Calculated properties

Task: estimate the r²SCAN result for Ru2TiIn (P4/mmm).
Answer: average Bader volume of Ru 18.7 Å^3, average Bader volume of Ti 9.1 Å^3 and average Bader volume of In 15.3 Å^3

Q: What does r2SCAN+U give for Mn2V2O7 (P21/c, no. 14)?
A: The compression modulus is 86 GPa.

Q: What does r2SCAN+rVV10 give for Rb2MnZrSe4 (Fddd)?
A: The first-neighbor distance r(Zr–Se) is 2.52 angstrom, the first-neighbor distance r(Mn–Se) is 2.54 angstrom and the first-neighbor distance r(Rb–Se) is 3.69 angstrom.

Task: estimate the r2SCAN with HSE06 band edges result for the HfW2/c-BN (110) interface (remark: this method failed its lab check).
Answer: barrier height Φ_Bn 3.36 eV and barrier height Φ_Bp 2.42 eV